Computed values

Cs2LiGdAt6 (space group Fm-3m)
functional: r2SCAN+rVV10 shifted to the HSE06 gap
direct absorption edge (α = 10 μm⁻¹): 4.45 eV
direct absorption coefficient at 589 nm: 0.00 per μm
theoretical maximum power conversion efficiency of a 0.5 μm thick solar cell from direct absorption: 1.6 %

CsPaO3 (space group Pm-3m)
functional: r2SCAN shifted to the HSE06 gap+SOC
direct absorption edge (α = 10 μm⁻¹): 5.23 eV
direct absorption coefficient at 589 nm: 0.00 per μm
theoretical maximum power conversion efficiency of a 0.5 μm thick solar cell from direct absorption: 0.0 %

RhLiO2 (space group Fd-3m)
functional: r2SCAN shifted to the HSE06 gap
direct absorption edge (α = 10 μm⁻¹): 3.59 eV
direct absorption coefficient at 589 nm: 0.00 per μm
theoretical maximum power conversion efficiency of a 0.5 μm thick solar cell from direct absorption: 1.3 %

VMnK2F6 (space group Fm-3m)
functional: r2SCAN+U shifted to the HSE06 gap
direct absorption edge (α = 10 μm⁻¹): 4.55 eV
direct absorption coefficient at 589 nm: 0.00 per μm
theoretical maximum power conversion efficiency of a 0.5 μm thick solar cell from direct absorption: 0.0 %

TlNaK2F6 (space group Fm-3m)
functional: r2SCAN shifted to the HSE06 gap
direct absorption edge (α = 10 μm⁻¹): 6.63 eV
direct absorption coefficient at 589 nm: 0.00 per μm
theoretical maximum power conversion efficiency of a 0.5 μm thick solar cell from direct absorption: 0.0 %